With r2SCAN with HSE06 band edges, we obtain for Cl at the S position in DyPS4 [I4_1/acd, #142] (Wyckoff site 32g, x = 0.09, y = 0.11, z = 0.0) (remark: further charges may be stable; 4f levels left out) a transition level ε(1+/1-) measured from the VBM of 1.82 eV and a transition level ε(1+/1-) measured down from the CBM of 1.39 eV.
Calculations on ZrCo4Si2 [P4_2/mnm, #136] with r2SCAN + SOC yield a magneto-crystalline anisotropy energy density K_MCA of 0.92 MJ/m³, a magnetic anisotropy ΔE of 0.13 meV per magnetic atom, a magnetic anisotropy field HK of 3.0 T, a magnetic hardness parameter κ of 1.40, a theoretical limit of the magnetic energy product (BH)_max of 117 kJ/m³ and a spin-only saturation magnetization μ₀M_s of 0.77 T.
Calculations on V5Se4 [I4/m] (+1.5% biaxial strain in the (001) plane) with PET-MAD-S 1.6 (machine-learned potential) yield an average volume per atom of 16.2 Å^3/atom.
With DFT-HSE06, we obtain for a Na2Nb2(P2O7)3(0001) slab [P6_3/m, #176] (terminated by half a layer of Na, with Nb beneath, from the bulk band edges) an E_vac − E_VBM of 7.92 eV.
Calculations on free carriers (electrons) in TeSe [P1, #1] with r2SCAN + SOC (remark: The undoped crystal's own electrons and holes change the coefficient by 10 μV/K or more up to 10¹⁸ per cm³ at 600 K and up to 10¹⁹ at 900 K, and the second set's often at heavier doping and lower temperature too. Those values hang on the gap, and on giving electrons and holes the same relaxation time. r2SCAN usually makes a gap too narrow. HSE06 gives these bands a gap of 0.86 eV) yield a Seebeck coefficient S at T = 900 K and doping concentration 1e+19 cm⁻³ of -324 μV K⁻¹, a Seebeck coefficient S at T = 900 K and doping concentration 1e+20 cm⁻³ of -229 μV K⁻¹ and a Seebeck coefficient S at T = 900 K and doping concentration 1e+21 cm⁻³ of -130 μV K⁻¹.
Calculations on Cs4IrO4 [C2/m] with r2SCAN shifted to the HSE06 gap yield a computed absorption onset relative to the band gap of 0.04 eV, a photon energy at which the direct absorption coefficient reaches 10 μm⁻¹ of 3.88 eV, a direct absorption coefficient at 589 nm of 0.00 per μm and an ideal solar conversion efficiency of a 0.5 micron thick PV cell without phonon-assisted absorption of 8.7 %.
With r2SCAN with HSE06 band edges, we obtain for a Cu-on-Ag antisite in AgCuS [Pnma, #62] (Δμ at the growth limit of lowest defect ΔHf) an E_form (EF at midgap) of 0.23 eV.
With r2SCAN+rVV10, we obtain for TlSe-type InGaTe2 a principal EFG component Vzz at the In site of -0.31 ×10²¹ V/m², an In-site field-gradient asymmetry parameter of 0.00, a modulus of the indium nuclear quadrupole coupling e²Qq/h of 5.75 MHz, a highest nuclear quadrupole resonance frequency of indium of 0.958 MHz, a principal EFG component Vzz at the Ga site of -0.20 ×10²¹ V/m² and a Ga-site field-gradient asymmetry parameter of 0.00.